| compound | space group | system | functional | remark | result |
|---|---|---|---|---|---|
| BaCa3Cu | Pm-3m | - | r²SCAN | - | magnetic moment 0.04 μB per atom |
| Ba1 Cl4 Zn1 | Pbcn, No. 60 | n-type conduction | r2SCAN + spin-orbit coupling | - | Seebeck coefficient at 300 K (doping 1e+18 per cm³) -408 μV/K; Seebeck coefficient at 300 K (doping 1e+19 per cm³) -218 μV/K; Seebeck coefficient at 300 K (doping 1e+20 per cm³) -77 μV/K; Seebeck coefficient at 300 K (doping 1e+21 per cm³) -54 μV/K |
| K2C2O4 (potassium ethanedioate) | Pbam, No. 55 | - | r²SCAN | - | strongest Raman line 78 cm-1; strongest Raman line percent of area 48; strongest Raman line efficiency 140 ×10⁻⁹ per cm per sr; total Raman efficiency 290 ×10⁻⁹ per cm per sr; mean electronic permittivity 2.33 |
| R-3m Bi(01-12) deposited on C2/c GdNbO4(110) | - | - | r2SCAN+rVV10 | this method failed a lab check: work of separation | work of separation 0.57 J/m² |
| Ga4 La3 Pt4 | Immm, No. 71 | - | r²SCAN | - | width of hyperbolic range 0.00 eV; mean interband ε2 from 800 to 2500 nm 35 |
| Pt2S3 (platinum sesquisulfide) | C2/m, No. 12 | - | r2SCAN+D4 | - | shear modulus 25 GPa; Young's modulus 65 GPa |
| Au1 Rh1 S3 Sn1 | Cmcm, No. 63 | at 300 kelvin | r²SCAN | - | cubic forces at classical thermal displacements percent of harmonic 18; four phonon percent of heat carrying phonons scattering 20; tunnelling percent of conductivity 9 |
| ordered Hf0.75Ti0.25N | P4/mmm, No. 123 | neutral vacancy on the N sublattice (next to 2 Hf and 4 Ti), 32-site supercell | r²SCAN | - | mean outward shift of the defect site's first shell of neighbours 0.025 Å; largest shift of a host atom 0.040 Å |